Calculated properties

Q: What does DFT (r2SCAN) give for tetragonal intermetallic TiAlSn (space group P4/nmm, no. 129)?
A: The conventional cell volume is 116.2 Å³, the number of formula units Z is 2 and the volume per atom is 19.37 Å³.

Task: estimate the DFT (r2SCAN) result for orthorhombic Sc4N2Te3 (space group Pnma, no. 62).
Answer: conventional cell volume 816.2 Å³ and number of formula units Z 4

Task: estimate the RPBE result for hcp Nb (space group P63/mmc).
Answer: conventional cell volume 37.76 Å³ and number of atoms in the cell 2

Q: What does DFT (r2SCAN) give for tetragonal intermetallic ScZrAuIn (space group P4mm, no. 99)?
A: The conventional cell volume is 83.04 Å³, the number of atoms in the cell is 4 and the volume per atom is 20.76 Å³.

Task: estimate the WC result for CaMgAsI (space group Pmm2).
Answer: conventional cell volume 142.8 Å³ and number of formula units Z 1

Task: estimate the DFT (r2SCAN) result for PdCuAg3Au3 (space group C2).
Answer: conventional cell volume (16 atoms) 262.4 Å³ and volume per atom 16.40 Å³

Q: What does DFT (r2SCAN) give for hexagonal intermetallic Co4NiGa (space group P-6, no. 174)?
A: The conventional cell volume (Z = 1) is 66.60 Å³.

Q: What does DFT (r2SCAN) give for Mg4Si (space group I4/m)?
A: The conventional cell volume is 201.2 Å³ and the number of formula units Z is 2.

Task: estimate the vdW-DF2 result for trigonal tungsten molybdenum sulfide WMoS4 (space group P-3m1, no. 164).
Answer: conventional cell volume 240.3 Å³ and number of atoms in the cell 12

Q: What does r2SCAN+rVV10 give for tetragonal magnesium rhenium nitride Mg4ReN5 (space group I4/m, no. 87)?
A: The conventional cell volume is 195.6 Å³, the number of atoms in the cell is 20 and the volume per atom is 9.780 Å³.

Task: estimate the DFT (r2SCAN) result for RhSiP (space group Pmn21).
Answer: conventional cell volume 89.82 Å³, number of atoms in the cell 6 and volume per atom 14.97 Å³

Q: What does DFT (r2SCAN) give for orthorhombic barium calcium zirconium oxide Ba4CaZr5O15 (space group Cmmm, no. 65)?
A: The conventional cell volume is 733.7 Å³ and the number of formula units Z is 2.

Task: estimate the MACE-MPA-0 (machine-learned potential) result for monoclinic strontium aluminum tantalum sulfide Sr2AlTaS6 (space group C2/m, no. 12).
Answer: conventional cell volume (Z = 2) 437.8 Å³

Q: What does DFT (r2SCAN) give for tetragonal scandium cadmium germanide Sc2CdGe2 (space group P4/mbm, no. 127)?
A: The conventional cell volume (Z = 2) is 193.7 Å³.

Task: estimate the DFT (r2SCAN) result for Ho4Pd10Ga21 (space group C2/m).
Answer: conventional cell volume (Z = 2) 1175 Å³

Q: What does DFT (r2SCAN) give for orthorhombic intermetallic Sr8Mg2In (space group Imm2, no. 44)?
A: The conventional cell volume is 977.7 Å³ and the number of atoms in the cell is 22.